First-principles data

r²SCAN run on La3Pt2Si2N3 (I4/mmm) finished: ΔE_hull = 42 meV atom⁻¹, cohesive energy per atom = 6.08 eV/atom, density of states at the Fermi energy = 0.37 per eV per atom, unrenormalised electronic heat capacity coefficient = 8.7 mJ/(mol K²), crystallographic density Dx = 8.74 g cm⁻³, heat of formation with spin-orbit effects included = -1.388 eV/atom
r2SCAN, quasi-harmonic to first order, at constant pressure, with the electrons' part, if any run on ZnAl2S4 (zinc aluminum sulfide) (I-4) finished: constant-pressure heat capacity Cp at 300 K computed with the r2SCAN functional = 149.8 J/(mol K)
r²SCAN run on yttrium monoaluminate perovskite (YAlO3) finished: vibrational entropy S_vib at T = 50 K = 2.5 J/(mol K), vibrational entropy S_vib at T = 100 K = 13.5 J/(mol K), vibrational entropy S_vib at T = 200 K = 45.0 J/(mol K), vibrational entropy S_vib at T = 298 K = 76.5 J/(mol K), vibrational entropy S_vib at T = 600 K = 149.0 J/(mol K), vibrational entropy S_vib at T = 1000 K = 209.0 J/(mol K)
PBEsol+DMFT run on TaPd5Zn4 (P4/mmm) finished: Sommerfeld coefficient γ = 7.29 mJ/(mol K²)
r²SCAN run on YSc3Hf2N6 (C2/m) finished: ΔE_hull = 38 meV atom⁻¹, cohesive energy per atom = 6.89 eV/atom, density of states at the Fermi energy = 0.18 per eV per atom, unrenormalised electronic heat capacity coefficient = 5.2 mJ/(mol K²), crystallographic density Dx = 7.71 g cm⁻³, heat of formation with spin-orbit effects included = -2.079 eV/atom
PBEsol+DMFT run on Y3TiO (Pm-3m) finished: Sommerfeld coefficient γ = 16.630 mJ/(mol K²)
r²SCAN run on CaIr3B2 (P6/mmm) finished: ΔE_hull = 10 meV atom⁻¹, cohesive energy per atom = 6.62 eV/atom, density of states at the Fermi energy = 0.16 per eV per atom, unrenormalised electronic heat capacity coefficient = 2.28 mJ/(mol K²), crystallographic density Dx = 13.32 g cm⁻³, heat of formation with spin-orbit effects included = -0.632 eV/atom
r²SCAN run on HfTa3Co2 (Fmm2) finished: ΔE_hull = 69 meV atom⁻¹, cohesive energy per atom = 6.77 eV/atom, density of states at the Fermi energy = 0.83 per eV per atom, unrenormalised electronic heat capacity coefficient = 11.82 mJ/(mol K²), crystallographic density Dx = 14.73 g cm⁻³, heat of formation with spin-orbit effects included = -0.173 eV/atom
PBEsol+DMFT run on T′-phase lanthanum copper oxide (La2CuO4), (100) biaxial strain, ε∥ = +1.6%, ε⊥ = 0 finished: Sommerfeld coefficient γ = 2.373 mJ/(mol K²)
r²SCAN run on Sc3ZrIn4 (Pmma) finished: ΔE_hull = 37 meV atom⁻¹, cohesive energy per atom = 3.91 eV/atom, density of states at the Fermi energy = 0.52 per eV per atom, unrenormalised electronic heat capacity coefficient = 9.84 mJ/(mol K²), crystallographic density Dx = 6.39 g cm⁻³
r²SCAN run on La2Pd3InSn4 (P-4m2) finished: ΔE_hull = 27 meV atom⁻¹, cohesive energy per atom = 4.34 eV/atom, density of states at the Fermi energy = 0.36 per eV per atom, unrenormalised electronic heat capacity coefficient = 8.5 mJ/(mol K²), crystallographic density Dx = 8.34 g cm⁻³, heat of formation with spin-orbit effects included = -0.780 eV/atom
r²SCAN run on Sr6FeIr2O12 (C2/m) finished: ΔE_hull = 0.0 meV atom⁻¹, cohesive energy per atom = 5.36 eV/atom, density of states at the Fermi energy = 0.07 per eV per atom, unrenormalised electronic heat capacity coefficient = 3.6 mJ/(mol K²), crystallographic density Dx = 6.65 g cm⁻³, heat of formation with spin-orbit effects included = -2.333 eV/atom